Computed values

We ran DFT (PBEsol) on SnAgMg (space group #216) and found that its unit-cell volume is 267.3 Å³ and its number of formula units Z is 4.
We ran r2SCAN meta-GGA on Zn11Pd6Ca2 (space group #166) and found that its unit-cell volume (hexagonal axes) is 908.6 Å³ and its number of atoms in the cell is 57.
We ran SevenNet-0 (machine-learned potential) on Nb2Sr3O8 (space group #166) and found that its unit-cell volume (hexagonal axes, 39 atoms) is 639.5 Å³.
When ScLaSe2O2 (space group #41) is calculated with r2SCAN+D3(BJ)-ATM, the unit-cell volume is 443.6 Å³ and the number of atoms in the cell is 24.
We ran MS2 on B2 CsCl and found that its unit-cell volume is 71.00 Å³, its number of formula units Z is 1 and its volume per atom is 35.50 Å³.
We ran r2SCAN meta-GGA on Ru3MoY2 (space group #166) and found that its unit-cell volume (hexagonal axes) is 327.4 Å³, its number of atoms in the cell is 18 and its volume per atom is 18.19 Å³.
When W4V (space group #87) is calculated with r2SCAN meta-GGA, the unit-cell volume is 153.5 Å³, the number of atoms in the cell is 10 and the volume per atom is 15.35 Å³.
When SnZnCu2S2Se2 (space group #42) is calculated with r2SCAN meta-GGA, the unit-cell volume is 684.6 Å³ and the number of formula units Z is 4.